{"compound": "Fm-3m ZrO2(110), distorted by relaxation, on Im-3m Ta(110)", "method": "r2SCAN+rVV10", "remark": "it rests on a soft mode; an idealized interface; this method failed its lab check", "inverse interface capacitance with relaxed ions [m²/F]": 0.9, "added equivalent oxide thickness with relaxed ions [Å]": 0.3}